Compound  Symmetry  Method  Result
Zn3GeO5  #166  r2SCAN meta-GGA  E_form -1.68 eV/atom
Pd4MnSr2As3  #115  r2SCAN meta-GGA  arsenic 4p occupation number per atom 4.0; arsenic 4p band centre (filled states only, Fermi level at zero) -3.58 eV